Calculated properties

r2SCAN+U gives Bi1 Ca2 Mn1 O6 (P2$_1$/m) an elastic constant (C46) of 1.1 GPa.
r²SCAN predicts that ordered Hg$_{0.25}$Cd$_{0.75}$O (Pmn2$_1$) has an elastic constant (C11) of 135 GPa, an elastic constant (C12) of 113 GPa, an elastic constant (C13) of 89.6 GPa, an elastic constant (C22) of 134 GPa, an elastic constant (C23) of 89.7 GPa and an elastic constant (C33) of 85.4 GPa.
r²SCAN predicts that Rh1 Sc1 Sn1 (P-62m) has an elastic constant (C11) of 209 GPa, an elastic constant (C12) of 111 GPa, an elastic constant (C13) of 108 GPa, an elastic constant (C33) of 123 GPa and an elastic constant (C44) of 64.7 GPa.
r2SCAN+U gives Cl4 Cr1 Li2 (C2/c) an elastic constant (C46) of -0.1 GPa.